DFT results

* AgCu2AsS4 [I-42m]: HSE06 + SOC Seebeck coefficient at zero doping and T = 600 K -215 uV/K, Seebeck coefficient at zero doping and T = 900 K -29 uV/K
* Mg2Rh5AlB2 [P4/mbm]: r²SCAN + SOC (remark: The undoped crystal's own electrons and holes change the coefficient by 10 μV/K or more up to 10²¹ per cm³ at 300 K, up to 10²¹ at 600 K and up to 10²¹ at 900 K, and the second set's often at heavier doping and lower temperature too. Those values hang on the overlap, and on giving electrons and holes the same relaxation time. r2SCAN can close a real gap) Seebeck coefficient at zero doping and T = 300 K 9 uV/K, Seebeck coefficient at zero doping and T = 600 K 16 uV/K, Seebeck coefficient at zero doping and T = 900 K 23 uV/K
* SrPt₃Al₂ [P6/mmm]: HSE06 + SOC Seebeck coefficient at zero doping and T = 300 K 2 uV/K, Seebeck coefficient at zero doping and T = 600 K 0 uV/K, Seebeck coefficient at zero doping and T = 900 K -2 uV/K
* Li₇Sn₂ [Cmmm]: r²SCAN + SOC (remark: The undoped crystal's own electrons and holes change the coefficient by 10 μV/K or more up to 10²⁰ per cm³ at 300 K, up to 10²¹ at 600 K and up to 10²¹ at 900 K, and the second set's often at heavier doping and lower temperature too. Those values, of which some even have their sign reversed, hang on the overlap, and on giving electrons and holes the same relaxation time. r2SCAN can close a real gap. HSE06 gives these bands no gap) undoped c-axis Seebeck coefficient at 300 K 0 uV/K, undoped c-axis Seebeck coefficient at 600 K 1 uV/K, undoped c-axis Seebeck coefficient at 900 K 3 uV/K
* SrMgGe [Pnma]: r²SCAN + SOC (remark: The undoped crystal's own electrons and holes change the coefficient by 10 μV/K or more up to 10¹⁹ per cm³ at 600 K and up to 10²⁰ at 900 K, and the second set's often at heavier doping and lower temperature too. Those values, of which some even have their sign reversed, hang on the gap, and on giving electrons and holes the same relaxation time. r2SCAN usually makes a gap too narrow. HSE06 gives these bands a gap of 0.35 eV) intrinsic Saa(300 K) 244 uV/K, intrinsic Saa(600 K) 77 uV/K, intrinsic Saa(900 K) 21 uV/K, undoped thermopower at 300 K with ∇T along b -422 uV/K, undoped thermopower at 600 K with ∇T along b -220 uV/K, undoped thermopower at 900 K with ∇T along b -136 uV/K
* Pb₃SnTe₄ [Pm3̄m]: r²SCAN + SOC (remark: The undoped crystal's own electrons and holes change the coefficient by 10 μV/K or more up to 10¹⁹ per cm³ at 300 K, up to 10²⁰ at 600 K and up to 10²⁰ at 900 K, and the second set's often at heavier doping and lower temperature too. Those values, of which some even have their sign reversed, hang on the overlap, and on giving electrons and holes the same relaxation time. r2SCAN can close a real gap. HSE06 gives these bands no gap) Seebeck coefficient at zero doping and T = 300 K 2 uV/K, Seebeck coefficient at zero doping and T = 600 K -31 uV/K, Seebeck coefficient at zero doping and T = 900 K -26 uV/K
* AsS₂ [C2]: r²SCAN + SOC Seebeck coefficient at zero doping and T = 900 K 364 uV/K
* HgTe [P3₂21]: r²SCAN + SOC (remark: The undoped crystal's own electrons and holes change the coefficient by 10 μV/K or more up to 10¹⁸ per cm³ at 600 K and up to 10¹⁹ at 900 K, and the second set's often at heavier doping and lower temperature too. Those values, of which some even have their sign reversed, hang on the gap, and on giving electrons and holes the same relaxation time. r2SCAN usually makes a gap too narrow. HSE06 gives these bands a gap of 0.89 eV) intrinsic Saa(600 K) -248 uV/K, intrinsic Saa(900 K) -165 uV/K, undoped c-axis Seebeck coefficient at 600 K -596 uV/K, undoped c-axis Seebeck coefficient at 900 K -438 uV/K
* LaYZn2As2O2 [P4mm]: HSE06 + SOC intrinsic Saa(900 K) -151 uV/K, undoped c-axis Seebeck coefficient at 900 K -490 uV/K
* Ca2Sn [Pnma]: HSE06 + SOC intrinsic Saa(300 K) 506 uV/K, intrinsic Saa(600 K) 263 uV/K, intrinsic Saa(900 K) 173 uV/K, undoped thermopower at 300 K with ∇T along b -657 uV/K, undoped thermopower at 600 K with ∇T along b -401 uV/K, undoped thermopower at 900 K with ∇T along b -313 uV/K
* As₈Te₉ [R3̄m]: r²SCAN + SOC (remark: The undoped crystal's own electrons and holes change the coefficient by 10 μV/K or more up to 10¹⁹ per cm³ at 300 K, up to 10²⁰ at 600 K and up to 10²⁰ at 900 K, and the second set's often at heavier doping and lower temperature too. Those values, of which some even have their sign reversed, hang on the overlap, and on giving electrons and holes the same relaxation time. r2SCAN can close a real gap. HSE06 gives these bands no gap) intrinsic Saa(300 K) -26 uV/K
* La₃BiTe₃ [R3̄]: HSE06 + SOC intrinsic Saa(300 K) 129 uV/K, intrinsic Saa(600 K) 77 uV/K, intrinsic Saa(900 K) 35 uV/K, undoped c-axis Seebeck coefficient at 300 K -900 uV/K, undoped c-axis Seebeck coefficient at 600 K -530 uV/K, undoped c-axis Seebeck coefficient at 900 K -396 uV/K
* LiAsSe₂ [Cc]: r²SCAN + SOC (remark: The undoped crystal's own electrons and holes change the coefficient by 10 μV/K or more up to 10¹⁹ per cm³ at 900 K, and the second set's often at heavier doping and lower temperature too. Those values, of which some even have their sign reversed, hang on the gap, and on giving electrons and holes the same relaxation time. r2SCAN usually makes a gap too narrow. HSE06 gives these bands a gap of 1.21 eV) Seebeck coefficient at zero doping and T = 600 K -413 uV/K, Seebeck coefficient at zero doping and T = 900 K -335 uV/K
* RbCd₄As₃ [R3̄m]: r²SCAN + SOC (remark: The undoped crystal's own electrons and holes change the coefficient by 10 μV/K or more up to 10¹⁹ per cm³ at 300 K, up to 10²⁰ at 600 K and up to 10²⁰ at 900 K, and the second set's often at heavier doping and lower temperature too. Those values, of which some even have their sign reversed, hang on the gap, and on giving electrons and holes the same relaxation time. r2SCAN usually makes a gap too narrow) Seebeck coefficient at zero doping and T = 300 K -96 uV/K, Seebeck coefficient at zero doping and T = 600 K -80 uV/K, Seebeck coefficient at zero doping and T = 900 K -69 uV/K
* Sn₅O₆ [P2₁/c]: r²SCAN + SOC Seebeck coefficient at zero doping and T = 900 K -277 uV/K
* In₂TeSe₂ [I4₁md]: r²SCAN + SOC Seebeck coefficient at zero doping and T = 900 K -834 uV/K